Calculated properties

Within r²SCAN+rVV10, Mn$_{2}$Pd$_{6}$Cu(001) (P4$_{2}$/mnm) is found to have a workfunction of 4.7 eV.
RbZnBP$_{2}$O$_{8}$ (P$\bar{1}$) (at 300 K) was studied in r2SCAN, where its third-order anharmonic force in classically sampled thermal configurations as a percent of the harmonic force equals 13, its four-phonon share of heat-carrying phonon scattering in per cent equals 17 and its percentage of lattice thermal conductivity from wave-like tunnelling equals 24.
Within r2SCAN, PdPtZn$_{3}$ (Cmcm) is found to have an avg. Im ε$_{inter}$ for λ from 800 to 2500 nm of 27.
Within HSE06 + spin-orbit coupling, n-type carriers in ordered SnTe$_{0.25}$Se$_{0.5}$S$_{0.25}$ (P2/m) is found to have a Seebeck coefficient at 600 K and a carrier concentration of 1e+18 cm⁻³ of -33 uV/K, a Seebeck coefficient at 600 K and a carrier concentration of 1e+19 cm⁻³ of -42 uV/K, a Seebeck coefficient at 600 K and a carrier concentration of 1e+20 cm⁻³ of -67 uV/K and a Seebeck coefficient at 600 K and a carrier concentration of 1e+21 cm⁻³ of -53 uV/K.
Sr4Hf3TiO12 (P-1) was studied in r2SCAN, where its m$_{e}$* (DOS) equals 1.9 m0, its conduction-band effective DOS at 300 K equals 6.8e+19 cm⁻³, its energy of the next conduction band above the lowest one equals 0.28 eV, its effective mass of holes equals 3.0 m0, its DOS effective mass m*$_{DOS}$ (holes) equals 6.3 m0 and its effective density of states for holes at T = 300 K equals 3.9e+20 cm⁻³.
Within r2SCAN, BaSr$_{2}$O$_{3}$ (P$\bar{3}$m1) is found to have a bulk modulus B of 86 GPa.
Y$_{2}$CoC(105) (Immm) (top layer Y, then CoC) was studied in r²SCAN+rVV10, where its direction-averaged surface stress (tensile positive) equals 0.8 N/m.
Gd$_{4}$Hf$_{3}$O$_{12}$(01$\bar{2}$) (P$\bar{1}$) (top layer 2 O, then O) was studied in r2SCAN, where its surface energy γ equals 0.9 J m-2.
Ti$_{3}$Ag$_{2}$Ge$_{3}$ (C2/m) (no spin) was studied in r2SCAN, where its density equals 7.28 g cm⁻³, its atomization energy per atom equals 4.34 eV per atom and its total density of states (TDOS) at E$_{F}$ equals 0.465 per eV per atom.
Within r²SCAN+rVV10, CeTh$_{3}$Bi$_{4}$ (Cmmm) is found to have an average Bader volume per Ce atom of 24.0 Å^3, an average Bader volume per Th atom of 26.8 Å^3 and an average Bader volume per Bi atom of 41.9 Å^3.
Sc4TiGa5 (P4/mmm) was studied in r2SCAN, where its bulk resistivity times mean free path along the axis where the product is largest equals 42.1 ×10⁻¹⁶ Ω m².
Within r2SCAN, YbRh$_{3}$B$_{2}$ (P6/mmm) is found to have an optical absorption per unit volume of a small spherical particle in water between 400 and 700 nm of 16 μm²/μm³ and an optical absorption per unit volume of a small spherical particle in water between 700 and 1350 nm of 6.0 μm²/μm³.
Within r2SCAN, SrPdCuSb$_{2}$ (I$\bar{4}$m2) is found to have a CIELAB lightness L* of 73, a CIE 1976 a* coordinate of 2, a yellowness (b*) of -6 and a metric chroma C*$_{ab}$ of 6.
non-crystalline germanium-silicon-tellurium-selenium (28 at.% Ge, 17 at.% Si, 29 at.% Te and 26 at.% Se) was studied in r²SCAN+rVV10 (remark: a learned potential made the glass; this method failed its lab check; its conductivities tend to be low), where its k$_{AF}$ (T = 600 K) equals 0.147 W m-1 K-1.
Ce$_{2}$NpHfN$_{6}$ (P2$_{1}$/c) was studied in r²SCAN shifted to the HSE06 gap, where its computed absorption onset energy minus bandgap equals 0.05 eV, its direct absorption edge (α = 10 μm⁻¹) equals 2.29 eV, its α$_{dir}$(589 nm) equals 1.3 per μm and its ideal solar cell efficiency η (thickness L = 0.5 μm, direct absorption) equals 20.3 %.
LaGe on InGaP2(110) was studied in r²SCAN with HSE06 band edges (remark: this method failed its lab check), where its Schottky barrier to the conduction band equals 0.76 eV and its Schottky barrier to the valence band equals 0.97 eV.